First-principles data

[r²SCAN+SOC] L21 MnCo2Si, +4.5% biaxial strain in the (110) plane: net magnetization = 1.3 μB/atom; vs measured: unstrained MnCo2Si (Fm-3m): saturation moment per atom 1.27 μB
[r²SCAN+rVV10] TlNi3S3 in R-3: net magnetization = 0.0 μB/atom
[DFT (r2SCAN)] Ba2Fe2OS2F2 in I4/mmm: net magnetization = 0.0 μB/atom
[DFT (r2SCAN)] Ta6Fe5Ru in Cmmm: net magnetization = 0.5 μB/atom